{"compound": "K2Ni2ZrS4", "space_group": "P-1, no. 2", "method": "DFT-r2SCAN", "CBM effective mass [m0]": 0.59}
{"compound": "CaHfNi2Al4", "space_group": "Amm2, no. 38", "method": "DFT-r2SCAN", "density of electronic states at ε_F [per eV per atom]": 0.45}